Calculated properties

- Cu2Ti8O17 [P-1]: r2SCAN+U total spin moment per formula unit 0.00 μB
- Zr2FeGa3 [Cm]: DFT-r2SCAN magnetic moment 0.00 μB/formula unit
- Sc2OCl [P-3m1]: HSE06+D3 net moment 0.00 μB/formula unit
- TiNiRh2 [P63/mmc]: DFT-r2SCAN (remark: the magnetic order is undecided) total spin moment 0.00 μB per formula unit
- NiFe [R-3m]: DFT-PBEsol net moment 3.20 μB/formula unit
- MgMn4S8 [R-3m]: DFT-r2SCAN net moment per formula unit 4.08 μB
- La4BrCl3 [I4/mmm]: r2SCAN+rVV10 total spin moment per formula unit 0.00 μB
- ScHf5Si4 [P4/m]: DFT-r2SCAN magnetic moment per formula unit 0.77 μB
- Cs2HfI6 [Fm-3m]: HSE06+D3 total spin moment 0.00 μB/formula unit
- BaHgSe2 [C2/m]: r2SCAN+rVV10 total magnetic moment per formula unit 0.00 μB
- Mn24Co5 [C2]: DFT-r2SCAN net magnetic moment 0.00 μB per formula unit
- OsSi2 [Cmce]: DFT-r2SCAN net moment per formula unit 0.00 μB
- Li4Si2B2O9 [P1]: DFT-r2SCAN net magnetic moment 0.00 μB per formula unit
- Ba7(CN2)3F8 [C2/m]: DFT-r2SCAN net moment 0.00 μB/formula unit
- RuCo2Ni [P4/mmm]: LAK (remark: another spin order may be lower) net magnetic moment 6.24 μB per formula unit
- Tm4Ir7Ge6 [Im-3m]: DFT-r2SCAN (remark: 4f moments left out) total spin moment per formula unit 0.00 μB
- ZrCo5 [F-43m]: DFT-PBEsol net magnetic moment 6.53 μB per formula unit
- tetragonal Mn2RhSn [I-4m2]: r2SCAN+rVV10 net moment per formula unit 0.00 μB
- Ba3NpF10 [Cmcm]: DFT-r2SCAN total spin moment 3.00 μB per formula unit
- Ca2RuIrO6 [C2/m]: DFT-HSE06 (remark: doubtful; other calculations of this phase find no net moment) magnetic moment 1.0 μB per formula unit
- AlW(BO3)2 [R-3]: r2SCAN+U magnetic moment per formula unit 0.00 μB
- B14As3P11 [R3m]: r2SCAN+rVV10 total magnetic moment per formula unit 0.00 μB
- V2Ir6B [Fm-3m]: DFT-r2SCAN magnetic moment 2.24 μB per formula unit
- TbCoGe2 [Cmcm]: DFT-PBE (remark: 4f moments left out) net moment 0.00 μB/formula unit
- Sn3VS2Se6 [P3m1]: MGGAC (remark: another spin order may be lower) net magnetic moment 1.03 μB per formula unit
- BiTeS4 [P1]: r2SCAN+rVV10 net magnetic moment 0.00 μB per formula unit
- CsNaMn2As2 [P4mm]: r2SCAN+rVV10 total spin moment per formula unit 0.00 μB
- Ba2CaRuO6 [Fm-3m]: DFT-r2SCAN net magnetic moment 2.0 μB/formula unit
- Pd4InAl [Pmn2_1]: r2SCAN+rVV10 magnetic moment 0.00 μB per formula unit
- ErNb3C4 [P2/c]: DFT-r2SCAN (remark: 4f moments left out) net magnetic moment 0.00 μB per formula unit
- CaFe2Al [Pmma]: DFT-r2SCAN magnetic moment per formula unit 4.66 μB
- InBF4 [F-43m]: r2SCAN+rVV10 magnetic moment per formula unit 0.00 μB